MgZn6S6Se (space group R3m), +1% isotropic strain within the (0001) plane by DFT-r2SCAN → reciprocal of the direction-averaged inverse hole effective mass 0.477 mₑ, E_strained − E_unstrained 1.778 meV per atom, mean in-plane stress σ∥ (positive = tensile) 1.466 GPa
Y2LuScO6 (space group P2_1/c) by DFT-PBEsol (remark: doubtful) → reciprocal of the direction-averaged inverse hole effective mass 1.182 mₑ